Computed values

Hf3Co2Cu in Cmmm / DFT (r2SCAN) / on-site magnetic moment m_Co: 1.46 μ_B / on-site magnetic moment m_Cu: -0.09 μ_B
AgMn5I12 in C2/m / r²SCAN+U+rVV10 / on-site magnetic moment m_Ag: -0.14 μ_B
Cs4MnF6 in R-3c / r²SCAN+U / on-site magnetic moment m_Mn: 4.29 μ_B
KBaCrO4 in Pnma / r²SCAN+U / on-site magnetic moment m_Cr: 0.77 μ_B
ScFe5 in F-43m / DFT (r2SCAN) / on-site magnetic moment m_Sc: -0.55 μ_B
K3Ce2TiSe6 in C2/m / r²SCAN+rVV10 / on-site magnetic moment m_Ce: 1.01 μ_B / on-site magnetic moment m_Ti: 0.87 μ_B
Cs2LaPuSe4 in P2/m / r²SCAN+rVV10 / on-site magnetic moment m_Pu: 4.84 μ_B
Mn2Ga2Si in P-3m1 / DFT (r2SCAN) / on-site magnetic moment m_Mn: 2.45 μ_B / on-site magnetic moment m_Ga: -0.08 μ_B / on-site magnetic moment m_Si: -0.09 μ_B
YZrP in I4/mmm / DFT (r2SCAN) / on-site magnetic moment m_Y: 0.14 μ_B / on-site magnetic moment m_Zr: 0.04 μ_B
Sr2CeTaO6 in P2_1/c / r²SCAN+U / on-site magnetic moment m_Ce: 0.93 μ_B
Hf2Mo in I4/mmm / DFT (r2SCAN) / on-site magnetic moment m_Hf: 0.16 μ_B / on-site magnetic moment m_Mo: -0.08 μ_B
V5Cr4Ru in P4/mmm / DFT (r2SCAN) / on-site magnetic moment m_Ru: 0.30 μ_B
ordered W0.75Mo0.25Cr in P4/mmm / DFT (r2SCAN) / on-site magnetic moment m_Mo: -0.19 μ_B
Nb6InSb in Pm-3 / DFT (r2SCAN) / on-site magnetic moment m_Nb: 0.05 μ_B
V2Co3B2 in Cmmm / DFT (r2SCAN) / on-site magnetic moment m_V: -0.07 μ_B
MgCrN2 in Pna2_1 / DFT (r2SCAN) / on-site magnetic moment m_Cr: 1.69 μ_B